DFT results

Compound	Symmetry	System	Method	Remark	Result	lab value
ordered In0.4Ga0.2Al0.4As	I-4m2	-	PBEsol	-	softest optical mode frequency at q = 0 (negative if unstable) 46.16 cm-1; average lattice thermal conductivity at 300 K 14.82 W/(m·K); lattice thermal conductivity perpendicular to the c axis at 300 K 17.55 W/(m·K); average lattice thermal conductivity of the isotopically pure crystal at 300 K 14.86 W/(m·K)	-
Cd3Hg5Be2S2Te8	Pm	-	r²SCAN	doubtful: the gap is so narrow that the bands may be crossed or inverted	calculated bandgap 0.10 eV	-
CrRh5Zn2	I4/mmm	-	r²SCAN	-	average spin moment per Cr atom including induced moments 1.83 μ_B	-
FeIr7Ru4	P-1	-	r²SCAN	-	formation energy per atom -0.04 eV per atom	-
hexagonal C40 titanium disilicide	-	(11-20) surface plane	r²SCAN	-	surface energy 1.86 J/m²	-
NaNdO2	R-3m	P = 9 GPa	MACE-MPA-0 (machine-learned potential)	-	V/N 14.2 A^3/atom	-
indium pyrosilicate	Fd-3m	-	r²SCAN	-	distance to the convex hull 113 meV/atom; cohesive energy (E_coh) 5.49 eV per atom; density 6.30 g/cm3	In2Si2O7 (C2/m): density = 5112 kg/m³
ordered ZnTe0.25Se0.75	P-43m	-	r2SCAN+rVV10	-	formation energy per atom -0.73 eV per atom	-
Mg5PdZn	P4/mmm	-	PBEsol	-	formation energy per atom -0.21 eV per atom	-
ordered Ge0.5Si2.5C	Pmm2	+3.6% uniaxial deformation along [100]	HSE06	without LO-TO splitting	highest-frequency Γ mode without LO–TO splitting 671 cm-1	-
Al2As4Ba2Sr	C2/m	-	PBEsol	-	formation energy per atom -0.95 eV per atom	-
Ni2Pt2RhRu3	I4mm	-	HSE06	-	V/N 13.1 A^3/atom	-
Ca2GaO6Sb	P2_1/c	-	r²SCAN	-	elastic stiffness constant C46 6.2 GPa	-
NbB on SiGe(001)	-	-	r²SCAN	-	specific interface energy γ_i 1.77 J/m²	-
trivanadium tetrasulfide	P6_3/m	-	r²SCAN	-	Pugh's ductility index (B/G) 1.22; longitudinal wave velocity 5.77 km/s; transverse sound velocity 3.61 km/s; mean acoustic wave velocity 3.97 km/s; T_D 448 K; minimum lattice contribution to the thermal conductivity 1.0 W/(m·K)	-
Al4Ca2GaZn3	P-4m2	-	r²SCAN	-	density of electronic states at ε_F 0.31 per eV per atom	-
AsLa4SnTe2	P2/m	-	r2SCAN+rVV10	-	maximum ρλ over the transport axes 33.8 ×10⁻¹⁶ Ω m²	-
P2S7U	Fddd	-	r2SCAN+rVV10	-	U local moment 1.90 μ_B	-
La2Mn3P4Rh	P-4m2	copper dopant on a manganese site (site 3 of 3), site fraction 1/9	HSE06	-	spin polarization near the Fermi level -11.46 %; maximum local spin moment 4.246 μ_B	-
ordered Ta0.6Nb0.4	I4/mmm	-	LDA+SOC	-	density of states N(E) averaged over approximately E_F ± 0.2 eV 1.512 states/eV per atom	-
CoMn2Rh9	P4/mmm	-	r²SCAN	-	density of electronic states at ε_F 0.98 per eV per atom	-
SrAu2Al2	I4/mmm	-	r²SCAN	-	4d-projected local density of states at the Fermi level per eV per strontium atom 0.62; 5d-projected local density of states at the Fermi level per eV per gold atom 0.097; 3p-projected local density of states at the Fermi level per eV per aluminum atom 0.56	-
Cd(0001) on Al-ended Ti2AlN(0001) (211 MAX structure)	-	-	r2SCAN+rVV10	-	interfacial work of separation 1.30 J/m²; W_adh (upper limit 2 × metal surface energy) 0.919 J/m²; Young's contact angle 0 degrees; metal–substrate distance 2.58 angstrom	-
Au3Ti4W	P4/mmm	-	r²SCAN	-	Drude plasma energy ħΩ_p 4.01 eV; rms Fermi velocity ⟨v_F²⟩^(1/2) 3.49 ×10⁵ m/s; ρλ 12.1 ×10⁻¹⁶ Ω m²; lowest plasma frequency ω_p 2.82 eV; ω_p,max 4.49 eV; electrical resistivity times electron mean free path (ρ·λ) for transport along the best axis 10.2 ×10⁻¹⁶ Ω m²	-
LiTlMg2Cl6	C2/c	-	r2SCAN+rVV10	-	average Bader volume of Li 3.6 Å³; average Bader volume of Tl 30.8 Å³; average Bader volume of Mg 6.2 Å³; average Bader volume of Cl 36.9 Å³	-
Na4O6SbSc	C2	absolute temperature 600 K	r²SCAN	-	frequency at which the normalised accumulated lattice thermal conductivity reaches 50% 71 cm-1; frequency at which the normalised accumulated lattice thermal conductivity reaches 90% 255 cm-1	-
SiO2	C2221	-	r2SCAN with spin–orbit coupling	-	hole-band spin splitting 0.00 meV; magnitude of the conduction-band spin splitting 0.00 meV	-
matlockite-type lead bromide fluoride	-	-	r²SCAN	-	energy separation between the two highest valence bands 0.52 eV	-
Ca2PdAs2	C2/m	-	r²SCAN	-	elastic stiffness constant C11 111 GPa; elastic stiffness constant C12 38.9 GPa; elastic stiffness constant C13 43.7 GPa; elastic stiffness constant C22 132 GPa; elastic stiffness constant C23 40.0 GPa; elastic stiffness constant C33 98.8 GPa	-
WSi2–Si (100) interface, with segregated Sb	-	-	r2SCAN with HSE06 band edges	this method failed its lab check	Schottky barrier Φ_n 0.44 eV; Schottky barrier Φ_p 0.68 eV	-
BrEu2O2	C2/m	-	r²SCAN	-	average Bader volume of Eu 18.4 Å³; average Bader volume of O 15.4 Å³; average Bader volume of Br 36.2 Å³	-
IrPTe	P2_1/c	-	r²SCAN	-	hole effective mass along a 0.26 mₑ; effective mass of holes along c* 0.36 mₑ; m_h* along b 0.96 mₑ	-